Simulation summary

1. wolframite-type scandium tantalate, +2% uniaxial deformation along [100], cell otherwise fixed: r2SCAN+D3(BJ) lowest zone-centre optic mode frequency (negative when imaginary) 113.3 cm^-1, average ε∞ 4.663, directionally averaged long-wavelength refractive index 2.159
2. O13 Sn3 Ta2 Zn2 in P-1, (001) slab: r²SCAN VBM depth below vacuum 6.63 eV
3. Mg3Pt7 in C2/m: r²SCAN computed band-gap energy 0.00 eV
4. Al13 Ba7 in P-3m1, (10-10) slab, top layer a half layer of Al, then Ba2Al3, 2 Al and Ba3Al: r²SCAN surface energy per unit area 0.71 J/m^2
5. In1 Li1 O4 Si1 in Pnma: HSE06 electronic contribution to the dielectric constant 3.04, index of refraction (n) 1.74, optical birefringence 0.030, sub-bandgap reflectance 0.073, αe 7.46 Å³ per formula unit
6. Ag1 Al1 Si1 Te4 in I-4: r²SCAN static dielectric constant κ 10.2
7. Cs1 Mn1 P1 in P4/nmm, 300 K: r2SCAN+rVV10 κL along a in a single 100 nm grain 3.5 W/m·K, grain-interior phonon thermal conductivity parallel to b at 100 nm grain size 3.5 W/m·K, lattice thermal conductivity along the c axis within a single 100 nm grain 0.84 W/m·K
8. Al1 Ru3 Ti2 in P4/mmm, +3.6% equibiaxial strain in (001): r²SCAN lowest zone-centre optic mode frequency (negative when imaginary) 101.8 cm^-1